Computed values

r²SCAN+rVV10 with HSE06 band edges run on Fe (110)/KCl (110) (rock salt type) stack finished: Schottky barrier to the conduction band = 2.12 eV
r²SCAN+rVV10 with HSE06 band edges run on Pd (001)/MgSiN₂ (010) (β-NaFeO2 type) stack finished: Schottky barrier to the conduction band = 3.36 eV
r²SCAN with hybrid band edges run on a-Be₀.₆Mg₀.₄O₀.₇₃N₀.₁₈/MoS₂ monolayer insulator-semiconductor interface (remark: a learned potential made the glass; this method failed its lab check) finished: conduction band offset (barrier for electrons) = 3.146 eV, valence band offset (barrier for holes) = 0.142 eV
r²SCAN+rVV10 with HSE06 band edges run on P213 CoSi(110) on P4/nmm BaZrN2(001), fit 2 (remark: this method failed a lab check: a barrier's change between two metals on one substrate) finished: Schottky barrier to the conduction band = 0.220 eV, Schottky barrier to the valence band = 1.76 eV
r²SCAN with hybrid band edges run on a-Si₀.₆Ba₀.₄O₁.₆/GaN insulator-semiconductor interface (remark: a learned potential made the glass; this method failed a lab check: barrier for electrons) finished: conduction band offset (barrier for electrons) = 2.47 eV
r²SCAN+rVV10 with HSE06 band edges run on Fe₃Si (100)/ThOTe (001) stack (remark: this method failed a lab check: a barrier's change between two metals on one substrate) finished: Schottky barrier to the conduction band = -0.11 eV, Schottky barrier to the valence band = 0.65 eV
r²SCAN+rVV10 with HSE06 band edges run on TiW (100) [bcc (100)]/6H SiC (10-10) stack (remark: this method failed a lab check: a barrier's change between two metals on one substrate) finished: Schottky barrier to the conduction band = 1.35 eV, Schottky barrier to the valence band = 1.56 eV
r²SCAN+rVV10 with HSE06 band edges run on BaNb₄O₆ (100)/cubic ZnS (110) stack (remark: this method failed a lab check: a barrier's change between two metals on one substrate) finished: Schottky barrier to the conduction band = 0.998 eV, Schottky barrier to the valence band = 2.41 eV
r²SCAN+rVV10 with HSE06 band edges run on PtSi (101)/InGaAs₂ (112) [zincblende (110)] stack (remark: this method failed a lab check: a barrier's change between two metals on one substrate) finished: Schottky barrier to the conduction band = 0.0656 eV, Schottky barrier to the valence band = 0.493 eV
r²SCAN with HSE06 band edges run on TiSi₂/InAs (100) stack (remark: this method failed a lab check: a barrier's change between two contacts on one III–V crystal; this method failed a lab check: a barrier's change between two nitrides or other such compounds on Si or Ge) finished: Schottky barrier to the conduction band = -0.467 eV, Schottky barrier to the valence band = 0.717 eV
r²SCAN with HSE06 band edges run on Y on GaSb(001) (remark: this method failed a lab check: a barrier's change between two contacts on one III–V crystal; this method failed a lab check: a barrier's change between two nitrides or other such compounds on Si or Ge) finished: Schottky barrier to the conduction band = 0.03 eV, Schottky barrier to the valence band = 0.50 eV
r²SCAN+rVV10 with HSE06 band edges run on Pt (100)/SiB₃ (110) stack, fit 2 (remark: this method failed a lab check: a barrier's change between two metals on one substrate) finished: Schottky barrier to the conduction band = 0.961 eV, Schottky barrier to the valence band = 1.23 eV
r²SCAN with HSE06 band edges run on NbPd3 on AlN(000-1) (remark: this method failed its lab check) finished: Schottky barrier to the conduction band = 2.40 eV, Schottky barrier to the valence band = 3.21 eV
r²SCAN+rVV10 with HSE06 band edges run on TbHg (110)/SrCaSi (001) stack (remark: this method failed a lab check: a barrier's change between two metals on one substrate; 4f levels left out) finished: Schottky barrier to the conduction band = 0.32 eV, Schottky barrier to the valence band = 0.52 eV
r²SCAN+rVV10 with HSE06 band edges run on Im-3m Ta(100) on P43212 ZnP2(001) (remark: this method failed a lab check: a barrier's change between two metals on one substrate) finished: Schottky barrier to the conduction band = 0.98 eV, Schottky barrier to the valence band = 1.14 eV
r²SCAN+rVV10 with HSE06 band edges run on SnO monolayer supported on As (0001) (remark: this method failed a lab check: a barrier's change between two contacts, against spectra) finished: Schottky barrier to the conduction band = 2.018 eV, Schottky barrier to the valence band = 1.971 eV
r²SCAN+rVV10 with HSE06 band edges run on Pt (111)/BaSe (100) stack (remark: this method failed a lab check: a barrier's change between two metals on one substrate) finished: Schottky barrier to the conduction band = 1.11 eV, Schottky barrier to the valence band = 1.56 eV
r²SCAN with hybrid band edges run on a-AlYO₃/Si insulator-semiconductor interface (remark: a learned potential made the glass; this method failed its lab check) finished: conduction band offset (barrier for electrons) = 1.687 eV, valence band offset (barrier for holes) = 3.614 eV
r²SCAN with HSE06 band edges run on Cr/α-Ga₂O₃ (0001) stack (remark: this method failed its lab check) finished: Schottky barrier to the conduction band = 0.39 eV, Schottky barrier to the valence band = 4.24 eV
r²SCAN+rVV10 with HSE06 band edges run on Bi₄Se₃ (0001)/BaPdS₂ (110) stack (remark: this method failed a lab check: a barrier's change between two metals on one substrate) finished: Schottky barrier to the conduction band = 0.51 eV, Schottky barrier to the valence band = 0.70 eV
r²SCAN+rVV10 with HSE06 band edges run on PdSe₂ monolayer supported on VS₂ (remark: this method failed a lab check: a barrier's change between two contacts, against spectra) finished: Schottky barrier to the conduction band = 1.62 eV, Schottky barrier to the valence band = 0.625 eV
r²SCAN with hybrid band edges run on amorphous La0.8Sc0.2O1.5 on monolayer MoS2 (remark: a learned potential made the glass; this method failed its lab check) finished: conduction band offset (barrier for electrons) = 3.79 eV, valence band offset (barrier for holes) = -0.552 eV
r²SCAN+rVV10 with HSE06 band edges run on Pb (111)/MgF₂ (100) (rutile type) stack finished: Schottky barrier to the conduction band = 1.83 eV
r²SCAN with HSE06 band edges run on VAu₂/Ge (111) stack (remark: this method failed its lab check) finished: Schottky barrier to the conduction band = 0.64 eV, Schottky barrier to the valence band = 0.01 eV